DFT results

DFT-PBEsol predicts that AlPt₂Mn(110) (space group P4/mmm, #123) (4.0 Å film) (remark: not the ground state; doubtful) has a spin polarization P close to the Fermi level of -18.73 %.

DFT-r2SCAN predicts that VMoCr₂N₄(11-20) (space group P-6m2, #187) (4.1 Å film) (remark: doubtful: the run may have ended in a false, metastable or unconverged electronic or spin state) has a spin polarization P close to the Fermi level of 30.70 %.